First-principles data

formula	space group	functional	density of states within about 0.2 eV of the Fermi level [states/eV per atom]
RuNi	No. 156	r²SCAN-L	1.494